{"formula": "RhPd2", "sg": "P4/nmm", "xc": "DFT-r2SCAN", "cell volume [Å³]": 523.1, "number of atoms in the cell": 36}
{"formula": "TiSiC2", "sg": "Pmc2_1", "xc": "DFT-r2SCAN", "cell volume [Å³]": 91.64, "number of formula units Z": 2}
{"formula": "KLaSiSe4", "sg": "P21", "xc": "r²SCAN+rVV10", "cell volume (14 atoms) [Å³]": 402.2}
{"formula": "TaPtCoAl", "sg": "P4mm", "xc": "MS-B86bl", "cell volume (Z = 1) [Å³]": 54.96}
{"formula": "TaMoRhPt", "sg": "Pmmm", "xc": "DFT-r2SCAN", "cell volume (Z = 1) [Å³]": 61.21}
{"formula": "Sc2SnC MAX phase", "xc": "r²SCAN+rVV10", "cell volume [Å³]": 144.6, "number of formula units Z": 2, "volume per atom [Å³]": 18.08}
{"formula": "Rh2Ni2Cu3", "sg": "C2/m", "xc": "PET-OMat-S (machine-learned potential)", "cell volume (Z = 2) [Å³]": 173.4}
{"formula": "Na2HgSiS4", "sg": "I-42m", "xc": "MACE-MPA-0 (machine-learned potential)", "cell volume [Å³]": 404.5, "number of atoms in the cell": 16}
{"formula": "C10H5F5Fe", "sg": "P2_1/m", "xc": "r²SCAN+rVV10", "cell volume [Å³]": 430.1, "number of atoms in the cell": 42, "volume per atom [Å³]": 10.24}
{"formula": "BaAu2Te2", "sg": "Pnma", "xc": "r²SCAN+rVV10", "cell volume (20 atoms) [Å³]": 576.4, "volume per atom [Å³]": 28.82}
{"formula": "NaSrCd2GeBi", "sg": "P-3m1", "xc": "r²SCAN+rVV10", "cell volume [Å³]": 315.4, "number of formula units Z": 2}
{"formula": "rocksalt AgI", "xc": "DFT-r2SCAN", "cell volume [Å³]": 229.6, "number of atoms in the cell": 8}
{"formula": "ZrNiPt2", "sg": "I4/mmm", "xc": "DFT-r2SCAN", "cell volume [Å³]": 122.7, "number of formula units Z": 2}
{"formula": "BaPtBiO6", "sg": "P312", "xc": "DFT-PBEsol", "cell volume [Å³]": 146.3, "number of atoms in the cell": 9}
{"formula": "Mg48Si34O85(OH)62", "sg": "Pm", "xc": "r²SCAN+D4", "cell volume [Å³]": 2875, "number of formula units Z": 1, "volume per atom [Å³]": 9.880}
{"formula": "Pr3Ni", "sg": "Pnma", "xc": "DFT-r2SCAN", "cell volume (16 atoms) [Å³]": 474.2, "volume per atom [Å³]": 29.64}
{"formula": "Pt3CoSi4", "sg": "Pm", "xc": "PET-OMat-S (machine-learned potential)", "cell volume [Å³]": 115.0, "number of atoms in the cell": 8}
{"formula": "Be2ZnSe3", "sg": "Cc", "xc": "DFT-HSE06", "cell volume (Z = 4) [Å³]": 452.8, "volume per atom [Å³]": 18.86}
{"formula": "SrAgScTe3", "sg": "P2_1/m", "xc": "r²SCAN+rVV10", "cell volume (12 atoms) [Å³]": 351.1, "volume per atom [Å³]": 29.26}
{"formula": "MgPbBr4", "sg": "P2/m", "xc": "MACE-MPA-0+D3(BJ) (machine-learned potential)", "cell volume (Z = 1) [Å³]": 188.5}
{"formula": "wurtzite GaP", "sg": "P63mc", "xc": "DFT-PBEsol", "cell volume (Z = 2) [Å³]": 80.33}
{"formula": "TiMo", "sg": "Cmmm", "xc": "EAM (force field)", "remark": "doubtful: it relaxed to a cell whose proportions differ from the given one's by over 8%", "cell volume [Å³]": 66.07, "number of formula units Z": 2}
{"formula": "SnPb3O6", "sg": "R3", "xc": "DFT-r2SCAN", "cell volume (hexagonal axes, 30 atoms) [Å³]": 563.2, "volume per atom [Å³]": 18.77}
{"formula": "rutile-type WO2", "xc": "DFT-PBE", "cell volume (Z = 2) [Å³]": 66.61}
{"formula": "Sr2GaMnO5F", "sg": "Pmmm", "xc": "MACE-MPA-0 (machine-learned potential)", "remark": "not the ground state", "cell volume [Å³]": 120.5, "number of atoms in the cell": 10}
{"formula": "V2SbS", "sg": "R3m", "xc": "r²SCAN+rVV10", "cell volume (hexagonal axes) [Å³]": 193.7, "number of formula units Z": 3, "volume per atom [Å³]": 16.14}
{"formula": "ordered CaZr0.5Ti0.5O3", "sg": "R3", "xc": "DFT-r2SCAN", "cell volume (hexagonal axes) [Å³]": 385.8, "number of atoms in the cell": 30, "volume per atom [Å³]": 12.86}
{"formula": "LiSrAlF6", "sg": "P-31c", "xc": "optB86b-vdW", "cell volume (18 atoms) [Å³]": 231.1, "volume per atom [Å³]": 12.84}
{"formula": "FeB-type HfSi", "xc": "DFT-PBEsol", "cell volume (Z = 4) [Å³]": 133.4, "volume per atom [Å³]": 16.68}
{"formula": "RhAuGe2", "sg": "P-3m1", "xc": "DFT-r2SCAN", "cell volume [Å³]": 69.68, "number of formula units Z": 1}
{"formula": "InGe2Se", "sg": "P3m1", "xc": "HSE06+D3", "cell volume (Z = 2) [Å³]": 200.7}
{"formula": "YScIn2N4", "sg": "Cm", "xc": "MACE-MPA-0 (machine-learned potential)", "cell volume (16 atoms) [Å³]": 209.0, "volume per atom [Å³]": 13.06}